Simulation summary

1. monoclinic CuSe2O5 in No. 15: r2SCAN+rVV10 and HSE06 ion-clamped dielectric constant 3.63, ionic dielectric constant ε_ion 3.96, refractive index n 1.91, optical birefringence 0.135, normal-incidence reflectance below the band gap 0.097, electronic contribution to the polarizability 12.1 Å³ per formula unit
2. hexagonal TiCuZn in No. 189: r2SCAN electron occupation of the 3d subshell per titanium atom 3.1, DOS-weighted average of E − EF over occupied Ti 3d states -1.58 eV, electron occupation of the 3d subshell per copper atom 9.7, DOS-weighted average of E − EF over occupied Cu 3d states -3.49 eV, electron occupation of the 3d subshell per zinc atom 9.9, DOS-weighted average of E − EF over occupied Zn 3d states -7.25 eV
3. tetragonal BaAl4 in No. 139, (101) surface plane, a half layer of Ba termination above Al: r2SCAN surface energy per unit area 0.9 J m-2
4. orthorhombic CaLaCuS3 in No. 62: r2SCAN b-axis hole mass mh,b 2.4 mₑ, a-axis hole effective mass 5.1 mₑ, effective mass of holes in the c direction 6.7 mₑ
5. 1:2 ordered perovskite Ba3MgNb2O9: revPBE+D3 static k value 44; vs lab value: static permittivity 32 (perovskite, ceramic, at about 10 GHz)
6. orthorhombic YPt2Zn in No. 62: r2SCAN ΔEf -1.0 eV atom⁻¹
7. triclinic C6H6As2Cl4N2 in No. 2: r2SCAN+rVV10 mean atoms-in-molecules (AIM) charge on C 0.24 e, mean atoms-in-molecules (AIM) charge on H 0.07 e, mean atoms-in-molecules (AIM) charge on As 1.45 e, mean atoms-in-molecules (AIM) charge on N -1.37 e, mean atoms-in-molecules (AIM) charge on Cl -0.51 e
8. tetragonal PrMgSn in No. 139: r2SCAN interband imaginary permittivity ε″ at 0.5 eV 28, interband imaginary permittivity ε″ at 0.75 eV 25, interband imaginary permittivity ε″ at 1 eV 22, interband imaginary permittivity ε″ at 1.25 eV 19, interband imaginary permittivity ε″ at 1.5 eV 15, interband imaginary permittivity ε″ at 2 eV 15
9. orthorhombic Ca5Ga6O14 in No. 36, V_Ga, 8b position, fractional coordinates 0.24, 0.1, 0.27, optimal growth conditions for forming the defect: r2SCAN with HSE06 band edges ΔEf(q = -3) with the Fermi energy at the VBM 11.62 eV
10. monoclinic In3SnBi2 in No. 15: r2SCAN+rVV10 lightness (L*) 90, CIE a* 0.00, CIE 1976 b* coordinate -2, chroma in the CIE L*a*b* colour space 2
11. tetragonal Ti2NbFe3 in No. 123: r2SCAN PDOS(EF) of titanium 3d orbitals per eV per atom of Ti 0.43, PDOS(EF) of niobium 4d orbitals per eV per atom of Nb 0.85, PDOS(EF) of iron 3d orbitals per eV per atom of Fe 0.75
12. gamma-Si3N4, uniaxially strained by +0.8% along [110]: GFN1-xTB (tight binding) average electron effective mass 1.05 mₑ; vs lab value: Si3N4 (amorphous): electron mass 0.5 m_e (film, approximate value)